{"compound": "FeRh3Ir4", "space_group": "C2/m", "method": "r2SCAN", "cell volume [Å³]": 221.4, "number of atoms in the cell": 16}
{"compound": "Co2FePtNi4Pd4", "space_group": "P1", "method": "PET-OMat-S (machine-learned potential)", "cell volume [Å³]": 156.1, "number of formula units Z": 1}
{"compound": "tetragonal As2 Pd1 Zr1", "space_group": "P4/nmm", "method": "r2SCAN", "cell volume [Å³]": 141.1, "number of formula units Z": 2}
{"compound": "NS2", "space_group": "P42nm", "method": "r2SCAN+D3(BJ)", "cell volume [Å³]": 464.8, "number of formula units Z": 8}
{"compound": "rhombohedral As1 K4 P1 Zn1", "space_group": "R3m", "method": "MACE-MPA-0 (machine-learned potential)", "cell volume (hexagonal axes, 21 atoms) [Å³]": 750.3}
{"compound": "triclinic Ba2 Fe5 O10", "space_group": "P1", "method": "r2SCAN+U", "cell volume (17 atoms) [Å³]": 243.1}
{"compound": "Sc2NTe", "space_group": "R-3m", "method": "r2SCAN", "cell volume (hexagonal axes, Z = 3) [Å³]": 208.0, "volume per atom [Å³]": 17.33}
{"compound": "monoclinic Ge2 Se3 Sn4 Te3", "space_group": "P2/m", "method": "PET-OMat-S (machine-learned potential)", "cell volume (12 atoms) [Å³]": 340.2}